## Mg2Ca6N [Fm-3m]
DFT-LDA results
volume of the conventional unit cell: 1018 Å³
number of atoms in the cell: 36
volume per atom: 28.26 Å³

## Al4PAsSb2 [P-4m2]
r2SCAN meta-GGA results
conventional cell volume: 202.8 Å³
number of formula units Z: 1
volume per atom: 25.35 Å³

## TiSnBa2O6 [Amm2]
SevenNet-0 (machine-learned potential) results
conventional cell volume (Z = 2): 283.3 Å³
volume per atom: 14.16 Å³

## HfRbCsCl6 [F-43m]
r2SCAN+D3(BJ)-ATM results
volume of the conventional unit cell (Z = 4): 1074 Å³